r2SCAN meta-GGA predicts that Cs₄V₂O₇ (space group C2/m) has an average volume per atom of 21.8 Å3/atom.
DFT (PBEsol) predicts that Cs₄RbCuSb₂ (space group R3̄m) (under uniaxial strain of +2% in the [11̄00] direction, other dimensions fixed) (remark: doubtful) has a hole effective mass (harmonic mean over directions) of 0.845 m_e.